Calculated properties

| Formula | Space group | Theory | Remark | net magnetisation [μB per formula unit] |
|---|---|---|---|---|
| Zr$_{5}$Al$_{3}$ intermetallic | I4/mmm | r²SCAN | - | 0.00 |
| HgAs$_{2}$ (mercury arsenide) | P-3m1 | r²SCAN+rVV10 | - | 0.00 |
| Sc3TlSb2Te2 | R-3m | r²SCAN | - | 0.00 |
| CoPt5 | C2/m | PBEsol | - | 3.54 |
| Li$_{2}$TlO$_{2}$H | Amm2 | rev-vdW-DF2 | - | 0.00 |
| SnIrBr (tin iridium bromide) | P2$_{1}$3 | vdW-DF3-opt2 | - | 0.00 |
| HoRu₂Si₂ | I4/mmm, No. 139 | r²SCAN | 4f moments left out | 0.00 |
| Y$_{3}$C (yttrium carbide) | P-3m1 | vdW-DF3-opt2 | - | 0.00 |
| LaCO | C2/m | r²SCAN+rVV10 | - | 0.00 |
| Ti2Os | I4/mmm | r²SCAN | - | 0.00 |
| Ti$_{6}$TaZn$_{3}$Ga$_{18}$ intermetallic | P4mm | r²SCAN | - | 0.00 |
| Rb$_{3}$CrF$_{6}$ (rubidium chromium fluoride) | Fm-3m | PBE+U | - | 3.0 |